Computed values

Sc4CAs in C2/c was studied in DFT (r2SCAN), where its As 4p electron count per atom (filled states) equals 4.1 and its occupied As 4p band centre relative to EF equals -3.58 eV.
TlDySiS4 in P2_1/m was studied in r2SCAN+rVV10, where its Tl 6s electron count per atom (filled states) equals 1.9, its centroid of the occupied Tl 6s PDOS (E_VBM = 0) equals -3.68 eV, its Tl 6p electron count per atom (filled states) equals 0.8, its Dy 5d electron count per atom (filled states) equals 1.7, its Si 3p electron count per atom (filled states) equals 2.2 and its S 3p electron count per atom (filled states) equals 4.7.
intermetallic Ba4SrAl5Sn in P-6m2 was studied in DFT (r2SCAN), where its Sn 5p electron count per atom (filled states) equals 4.3 and its occupied Sn 5p band centre relative to EF equals -0.98 eV.
Within r2SCAN+rVV10, KAuNpS3 in Cmcm is found to have a K 3p electron count per atom (filled states) of 6.0, a centroid of the occupied K 3p PDOS (E_VBM = 0) of -13.50 eV, an Au 5d electron count per atom (filled states) of 9.5, a centroid of the occupied Au 5d PDOS (E_VBM = 0) of -3.79 eV, a Np 6d electron count per atom (filled states) of 2.4 and a Np 5f electron count per atom (filled states) of 4.0.
CoRhF6 (cobalt rhodium fluoride) in C2 was studied in r2SCAN+U, where its Co 3d electron count per atom (filled states) equals 7.0, its centroid of the occupied Co 3d PDOS (E_VBM = 0) equals -2.84 eV, its Rh 4d electron count per atom (filled states) equals 6.7, its centroid of the occupied Rh 4d PDOS (E_VBM = 0) equals -3.15 eV, its F 2p electron count per atom (filled states) equals 5.6 and its centroid of the occupied F 2p PDOS (E_VBM = 0) equals -4.10 eV.
Within DFT (r2SCAN), YMn2Pd9 in P4/mmm is found to have an Y 4d electron count per atom (filled states) of 2.0, an occupied Y 4d band centre relative to EF of -2.88 eV, a Mn 3d electron count per atom (filled states) of 5.4, an occupied Mn 3d band centre relative to EF of -2.95 eV, a Pd 4d electron count per atom (filled states) of 9.4 and an occupied Pd 4d band centre relative to EF of -2.63 eV.
GdP7 (gadolinium phosphide) in P2_1/c was studied in DFT (r2SCAN), where its Gd 5d electron count per atom (filled states) equals 1.9, its centroid of the occupied Gd 5d PDOS (E_VBM = 0) equals -2.81 eV, its Gd 4f electron count per atom (filled states) equals 7.1, its centroid of the occupied Gd 4f PDOS (E_VBM = 0) equals -5.24 eV, its P 3p electron count per atom (filled states) equals 3.4 and its centroid of the occupied P 3p PDOS (E_VBM = 0) equals -4.04 eV.
LiH2PO4 in Pna2_1 was studied in DFT (r2SCAN), where its H 1s electron count per atom (filled states) equals 0.4, its centroid of the occupied H 1s PDOS (E_VBM = 0) equals -7.42 eV, its P 3p electron count per atom (filled states) equals 1.1, its centroid of the occupied P 3p PDOS (E_VBM = 0) equals -5.04 eV, its O 2p electron count per atom (filled states) equals 5.1 and its centroid of the occupied O 2p PDOS (E_VBM = 0) equals -2.75 eV.
Within r2SCAN+rVV10, UZrSe4 (uranium zirconium selenide) in C2/m is found to have a U 6d electron count per atom (filled states) of 2.4, a U 5f electron count per atom (filled states) of 2.9, an occupied U 5f band centre relative to EF of -1.13 eV, a Zr 4d electron count per atom (filled states) of 2.6, a Se 4p electron count per atom (filled states) of 4.4 and an occupied Se 4p band centre relative to EF of -2.99 eV.
HfPdPtCu in I-4m2 was studied in DFT (r2SCAN), where its Hf 5d electron count per atom (filled states) equals 3.0, its occupied Hf 5d band centre relative to EF equals -3.30 eV, its Pd 4d electron count per atom (filled states) equals 9.2, its occupied Pd 4d band centre relative to EF equals -3.70 eV, its Pt 5d electron count per atom (filled states) equals 9.0 and its occupied Pt 5d band centre relative to EF equals -3.83 eV.
HfRu4Zn2Ge (hafnium ruthenium zinc germanide) in P4/mmm was studied in DFT (r2SCAN), where its Ge 4s electron count per atom (filled states) equals 1.3, its occupied Ge 4s band centre relative to EF equals -9.57 eV, its Ge 4p electron count per atom (filled states) equals 2.9 and its occupied Ge 4p band centre relative to EF equals -4.09 eV.
La3NiPd in C2/m was studied in DFT (r2SCAN), where its La 5d electron count per atom (filled states) equals 2.2, its occupied La 5d band centre relative to EF equals -1.65 eV, its La 4f electron count per atom (filled states) equals 0.2, its occupied La 4f band centre relative to EF equals -1.60 eV, its Ni 3d electron count per atom (filled states) equals 8.8 and its occupied Ni 3d band centre relative to EF equals -2.04 eV.
Within DFT (r2SCAN), Ag6SbO6 in P-31c is found to have an O 2p electron count per atom (filled states) of 5.1 and an occupied O 2p band centre relative to EF of -3.72 eV.
Within DFT (r2SCAN), intermetallic Li7In2 in P-3m1 is found to have an In 5s electron count per atom (filled states) of 1.5, an occupied In 5s band centre relative to EF of -5.25 eV, an In 5p electron count per atom (filled states) of 3.2 and an occupied In 5p band centre relative to EF of -1.17 eV.
Within r2SCAN+rVV10, CsRbCd2Sb2 (cesium rubidium cadmium antimonide) in P-3m1 is found to have a Sb 5s electron count per atom (filled states) of 1.8, a centroid of the occupied Sb 5s PDOS (E_VBM = 0) of -8.69 eV, a Sb 5p electron count per atom (filled states) of 4.6 and a centroid of the occupied Sb 5p PDOS (E_VBM = 0) of -1.58 eV.
Within DFT (r2SCAN), Hf6MnTe2 (hafnium manganese telluride) in P-62m is found to have a Te 5p electron count per atom (filled states) of 4.1 and an occupied Te 5p band centre relative to EF of -5.51 eV.